Computed values

Ba6PS2I3 (C2/m, #12) by r2SCAN+rVV10 -> C46 12.9 GPa
MgScPtAg (F-43m, #216) by hybrid DFT (HSE06) (remark: doubtful: it includes the strain energy of another functional's geometry) -> ΔEf -0.76 eV/atom
Sc2TiS4 (Cmmm) by DFT (PBEsol) -> bulk modulus B0 84 GPa
YScPt2 (Fm-3m, #225), Nb substituting for Sc, 1/8 substitution by DFT (r2SCAN) -> a 6.783 Å, mean dopant-site bond length (CN = 8) 2.777 Å, volume change per atom 0.150 %
La3Pd4As4 (Immm, #71) by DFT (r2SCAN) -> density of states at the Fermi level 0.35 per eV per atom
PaCo2Ni (P4/mmm, #123) by DFT (r2SCAN) -> R(450 nm) 57 %, R(550 nm) 53 %, R(633 nm) 51 %, R(650 nm) 51 %
Ba2CaB18 (P4/mmm, #123) by DFT (r2SCAN) -> average Bader charge of Ba 1.43 e, average Bader charge of Ca 1.59 e, average Bader charge of B -0.25 e
In0.125Al0.5625Ga0.3125N/GaN interface, strained to In0.1875Ga0.8125N (0001) by HSE06+SOC -> conduction band offset ΔEc (positive if lower in the first layer) -0.309 eV, calculated Eg(first layer) 3.51 eV, calculated Eg(second layer) 2.93 eV
ZnLaYAl (F-43m, #216) by DFT (r2SCAN) -> electron-phonon resistivity at 300 K 54.5 μΩ·cm
Co(O2)F2 (P2/c, #13) by r2SCAN+U+rVV10 -> density of states effective mass of holes 31 m_e, effective density of states for holes at room temperature 4.3e+21 cm⁻³, VB1–VB2 splitting in the spin channel of the VBM 0.00 eV
double perovskite Gd2ZnTiO6, T/K = 300 by DFT (r2SCAN) -> κL along a 3.7 W/mK, κL along b 3.3 W/mK, κ_lat (c axis) 3.7 W/mK
ordered ScTe0.5Se0.5 (P-6m2, #187) by DFT (r2SCAN) -> a 3.956 Å, lattice constant c 6.817 Å, volumetric mass density 5.330 g/cm3, average nearest-neighbor distance 2.816 Å, shortest interatomic distance d_min 2.781 Å
KAuCl2 (P6_3/mmc, #194), I substituting for Cl, 1/16 substitution by hybrid DFT (HSE06) -> calculated maximum gap around the Fermi energy 4.671 eV, calculated energy of the lowest unoccupied state relative to the highest occupied state 4.671 eV
ordered Cd0.25Hg0.75Te (I-42m, #121), ε_biax = -2% in the (100) plane by DFT (r2SCAN) -> mean atomic volume 35.0 Å3/atom
In2Sn3Bi2 (Pnnm, #58) by r2SCAN+rVV10 (remark: elastically unstable) -> volumetric mass density 8.33 g/cm3
amorphous Ge–Si–Se–S (26 at.% Ge, 6 at.% Si, 30.6 at.% Se and 37.4 at.% S) by r2SCAN+D3 (remark: a learned potential made the glass) -> calculated band gap Eg excluding band-tail states 2.082 eV
TiTeO4 (Pnna, #52) by r2SCANh -> mean atomic volume 13.2 Å3/atom
Y6ON5 (C2/m, #12) by DFT (r2SCAN) (remark: metallic, and in good metals electrons carry most of the heat) -> Pugh's ductility index (B/G) 1.36, longitudinal wave velocity 7.52 km/s, shear wave velocity 4.58 km/s, average elastic wave velocity vm 5.06 km/s, θ_Debye 618 K, κL,min 1.6 W/mK
Co2CuGe2(013) surface (Pmma, #51) by DFT (r2SCAN) -> WF 4.70 eV
Zr(10-10)/single-layer ZrS2 junction by r2SCAN+rVV10 with HSE06 band edges (remark: the sheet didn't stay whole; this method failed a lab check: a barrier's change between two contacts, against spectra) -> n-SBH 0.652 eV, p-SBH 1.33 eV
BaY2PdO5 (P4/mbm, #127), T/K = 600 by DFT (r2SCAN) -> frequency below which phonons contribute 50% of κL 74 cm-1, frequency below which phonons contribute 90% of κL 404 cm-1
SrRuZnH6 (R3m, #160) by DFT (r2SCAN) -> lowest Γ-point phonon frequency excluding acoustic modes (imaginary reported as negative) 67.48 cm-1
Ni6AgAl (P4/mmm, #123) by DFT (r2SCAN) -> local magnetic moment on Al -0.03 μ_B
Hg2Zn3S2Se3 (R3m) by PET-OMat-S (machine-learned potential) -> Voigt–Reuss–Hill shear modulus 21.65 GPa, Young's modulus (Voigt–Reuss–Hill average) 57.10 GPa, c11 83.44 GPa, c12 36.00 GPa, c13 33.81 GPa, c33 99.49 GPa
Zn3(AsO4)2·4H2O (P-1), electrons by HSE06+SOC -> thermoelectric power (TEP) at 900 K with doping of 1e+18 per cubic centimetre -529 μV K⁻¹, thermoelectric power (TEP) at 900 K with doping of 1e+19 per cubic centimetre -332 μV K⁻¹, thermoelectric power (TEP) at 900 K with doping of 1e+20 per cubic centimetre -152 μV K⁻¹
Rb2PbZnO4 (I-4, #82) by r2SCAN shifted to the HSE06 gap -> static index of refraction (electronic only) 1.97, electronic dielectric constant 3.87, refractive index at 589 nm 2.14, long-wavelength birefringence 0.054, optical anisotropy Δn (589 nm) 0.044, direct-transition absorption onset at α = 1 × 10⁴ cm⁻¹ 2.30 eV
Ta2Si(112) (I4/mcm)/SnSe2(0001) (P-3m1) by r2SCAN+rVV10 -> shortest distance across the interface 2.45 Å, interface dipole barrier -1.46 eV
Sr4IrBi (C2/c, #15) by DFT (r2SCAN) -> ħω_p 1.74 eV, Fermi-surface rms average of vF 3.27 ×10⁵ m/s, ρλ 57.5 ×10⁻¹⁶ Ω m², lowest Drude plasma frequency 1.33 eV, highest plasma frequency ωp in any direction 2.09 eV, best-axis ρλ 41.5 ×10⁻¹⁶ Ω m²
MoSn3S4Se4 (P3m1, #156) by r2SCAN+rVV10 -> ΔEf -0.45 eV/atom
Y6GaSi2 (P-62m, #189) by DFT (r2SCAN) -> ΔEf -0.61 eV/atom
NiAl2Se4 (R-3m, #166) by r2SCAN+rVV10 -> ∂Eg/∂p -28.0 meV/GPa, calculated band-gap deformation potential dE_g/d ln V 1.01 eV, calculated volume deformation potential of the minimum direct band gap 1.04 eV, relative change in magnetic moment per unit volumetric strain, (dM/M)/(dV/V) 0.14, bulk modulus −V(∂P/∂V) 35.9 GPa
ScPt2Zn (Fm-3m, #225) by DFT (r2SCAN) -> ΔEf -0.99 eV/atom